First-principles data

- Na3AgCl3Br (Pm-3m, No. 221): r2SCAN-L mean atomic volume 22.3 Å3/atom
- GeTiO4 (P2/c, No. 13): PET-OMAD-S (machine-learned potential) bulk modulus B 228 GPa
- CuAuSe4 (P21/m, No. 11), electrons: r2SCAN + spin-orbit coupling (remark: The undoped crystal's own electrons and holes change the coefficient by 10 μV/K or more up to 10¹⁸ per cm³ at 300 K, up to 10¹⁹ at 600 K and up to 10²⁰ at 900 K, and the second set's often at heavier doping and lower temperature too. Those values hang on the gap, and on giving electrons and holes the same relaxation time. r2SCAN usually makes a gap too narrow. HSE06 gives these bands a gap of 0.52 eV) thermopower at 600 K for a doping level of 1e+18 cm⁻³ -55 μV/K, thermopower at 600 K for a doping level of 1e+19 cm⁻³ -120 μV/K, thermopower at 600 K for a doping level of 1e+20 cm⁻³ -127 μV/K, thermopower at 600 K for a doping level of 1e+21 cm⁻³ -57 μV/K
- Sc4GeTe3 (Cmmm, No. 65): DFT (r2SCAN) shear modulus 42.7 GPa, Young's modulus 106 GPa, Poisson ratio 0.24, density ρ 5.39 g cm⁻³, bulk modulus B 68.9 GPa, universal anisotropy 0.56
- Ag2InSn2 (P-1, No. 2): DFT (r2SCAN) average Bader volume per Ag atom 21.0 Å^3, average Bader volume per In atom 22.6 Å^3, average Bader volume per Sn atom 26.8 Å^3
- Sn5GeSb4 (I4/mmm): r2SCAN+rVV10 shear modulus 29.8 GPa, Young's modulus 76.9 GPa, Poisson ratio 0.29, density ρ 6.97 g cm⁻³, bulk modulus B 61.5 GPa, universal anisotropy 1.9
- Ca3Ag5F12 (P-62m): DFT (r2SCAN) mean Bader charge on silver atoms 0.88 e, mean Bader charge on calcium atoms 1.67 e, mean Bader charge on fluorine atoms -0.79 e
- LaInGaSn (Pmmm): HISS+SOC calculated VBM–CBM gap 0.00 eV